{"compound": "Sr2PN3", "space_group": "#64", "method": "r2SCAN", "shear elastic modulus [GPa]": 65.4, "Young's modulus (Y) [GPa]": 164, "lateral contraction ratio ν": 0.25, "calculated density [g cm⁻³]": 4.76, "incompressibility K [GPa]": 110, "universal anisotropy index A^U": 0.76}
{"compound": "Sn3Ti2Si", "space_group": "#51", "method": "r2SCAN", "shear elastic modulus [GPa]": 50, "Young's modulus (Y) [GPa]": 127}
{"compound": "SrPtIn2", "space_group": "Cmcm", "method": "r2SCAN", "shear elastic modulus [GPa]": 30, "Young's modulus (Y) [GPa]": 77}
{"compound": "AuCuPd4", "space_group": "#123", "method": "r2SCAN", "shear elastic modulus [GPa]": 45.8, "Young's modulus (Y) [GPa]": 126, "lateral contraction ratio ν": 0.38, "calculated density [g cm⁻³]": 12.8, "incompressibility K [GPa]": 176, "universal anisotropy index A^U": 2.0}
{"compound": "BeMgSi", "space_group": "#194", "method": "r2SCAN", "shear elastic modulus [GPa]": 51, "Young's modulus (Y) [GPa]": 125}
{"compound": "C7H5N3O2", "space_group": "P-1", "method": "r2SCAN+rVV10", "shear elastic modulus [GPa]": 7.0, "Young's modulus (Y) [GPa]": 18.3, "lateral contraction ratio ν": 0.30, "calculated density [g cm⁻³]": 1.60, "incompressibility K [GPa]": 12.5, "universal anisotropy index A^U": 9.1}
{"compound": "Bi4Pd3CoSc4", "space_group": "#215", "method": "r2SCAN+rVV10", "shear elastic modulus [GPa]": 43, "Young's modulus (Y) [GPa]": 113}
{"compound": "ZnCrO5As", "space_group": "#62", "method": "r2SCAN+U", "shear elastic modulus [GPa]": 40.4, "Young's modulus (Y) [GPa]": 103, "lateral contraction ratio ν": 0.27, "calculated density [g cm⁻³]": 4.73, "incompressibility K [GPa]": 56.3, "universal anisotropy index A^U": 3.4}
{"compound": "PdAuZn2", "space_group": "Fm-3m", "method": "r2SCAN", "shear elastic modulus [GPa]": 25.0, "Young's modulus (Y) [GPa]": 70.9, "lateral contraction ratio ν": 0.42, "calculated density [g cm⁻³]": 12.2, "incompressibility K [GPa]": 149, "universal anisotropy index A^U": 25}
{"compound": "BiIn3Se6", "space_group": "P21/m", "method": "r2SCAN+rVV10", "shear elastic modulus [GPa]": 17.1, "Young's modulus (Y) [GPa]": 43.6, "lateral contraction ratio ν": 0.28, "calculated density [g cm⁻³]": 6.38, "incompressibility K [GPa]": 27.9, "universal anisotropy index A^U": 1.5}
{"compound": "VLi2O3", "space_group": "#15", "method": "r2SCAN+U", "shear elastic modulus [GPa]": 79, "Young's modulus (Y) [GPa]": 192}
{"compound": "BeZnHgTe3", "space_group": "#44", "method": "r2SCAN+rVV10", "shear elastic modulus [GPa]": 23, "Young's modulus (Y) [GPa]": 60}
{"compound": "C7H6ClNO4S", "space_group": "#2", "method": "r2SCAN+rVV10", "shear elastic modulus [GPa]": 7.0, "Young's modulus (Y) [GPa]": 18.3, "lateral contraction ratio ν": 0.32, "calculated density [g cm⁻³]": 1.84, "incompressibility K [GPa]": 15.3, "universal anisotropy index A^U": 5.1}
{"compound": "TaHf4Sc3N8", "space_group": "#166", "method": "r2SCAN", "shear elastic modulus [GPa]": 183, "Young's modulus (Y) [GPa]": 445, "lateral contraction ratio ν": 0.22, "calculated density [g cm⁻³]": 10.5, "incompressibility K [GPa]": 262, "universal anisotropy index A^U": 0.11}
{"compound": "K2NiPd2O6", "space_group": "C2/m", "method": "r2SCAN+U", "shear elastic modulus [GPa]": 47.8, "Young's modulus (Y) [GPa]": 123, "lateral contraction ratio ν": 0.29, "calculated density [g cm⁻³]": 5.02, "incompressibility K [GPa]": 92.1, "universal anisotropy index A^U": 1.3}
{"compound": "Ti6NbRh5", "space_group": "Immm", "method": "r2SCAN", "shear elastic modulus [GPa]": 69, "Young's modulus (Y) [GPa]": 186}